Simulation summary

BeMnTe2 in I-42d by PBEsol+U+SOC => net magnetic moment 0.00 μB/atom